Simulation summary

When rhombohedral HISeZr [R3m] is calculated with r²SCAN+rVV10, the absolute value of the nuclear quadrupole coupling constant of hydrogen is 0.036 MHz, the position of the highest-frequency peak in the hydrogen NQR spectrum is 0.027 MHz, the principal EFG component Vzz at the Se site is -1.93 ×10²¹ V/m², the Se-site field-gradient asymmetry parameter is 0.00, the principal EFG component Vzz at the I site is 12.5 ×10²¹ V/m² and the I-site field-gradient asymmetry parameter is 0.00.
We ran HSE on a complex of substitutional Sc on the Hf site and substitutional Sc on the Hf site in monoclinic HfO2 (remark: shallow levels aren't counted) and found that its q_min (most negative stable charge) is -2 e.
When neutral interstitial O in orthorhombic LaN2OTa [Pmc21] (40-atom supercell, referenced to the pure elements) is calculated with MACE-MPA-0 (machine-learned potential), the E_form is -0.03 eV.
We ran r²SCAN on NiIn3 [Pnma] and found that its Bader partial charge averaged over Ni sites is -0.55 e and its Bader partial charge averaged over In sites is 0.18 e.
When monoclinic AlGa2HfZn3 [C2/m] is calculated with GGA-PBEsol, the formation enthalpy is -0.18 eV per atom.
When the (001) surface of SrCaCuSi3 [Fmmm] (ending in half a plane of Sr over 2 Si) is calculated with r²SCAN, the outward relaxation of surface Sr atoms relative to the slab center is 0.01 Å.
When orthorhombic Mn2O6Te [Pbcm] is calculated with HSE, the largest absolute integrated magnetization in any Mn atomic sphere is 3.40 Bohr magnetons.
We ran HSE on the XPS Al 2p3/2 signal of cubic Al3InSb4 [P-43m] and found that its VBM-referenced binding energy (BE) is 73.02 eV.